Calculated properties

[PBEsol+DMFT at 600 K, paramagnetic] epsilon-Fe2N: DMFT mass enhancement = 4.24, DMFT electronic specific heat coefficient per formula unit = 55.2 mJ/(mol K²), instantaneous on-site magnetic moment m_inst (DMFT) = 2.46 Bohr magnetons, long-time local moment from DMFT = 1.81 Bohr magnetons, paramagnetic DMFT band gap = 0.0 eV
[PBEsol+DMFT at 600 K, paramagnetic] monoclinic Ta3HfN6 [P21/m, monoclinic]: DMFT mass enhancement = 1.05, DMFT electronic specific heat coefficient per formula unit = 5.5 mJ/(mol K²), instantaneous on-site magnetic moment m_inst (DMFT) = 1.445 Bohr magnetons, long-time local moment from DMFT = 0.06 Bohr magnetons, paramagnetic DMFT band gap = 0.0 eV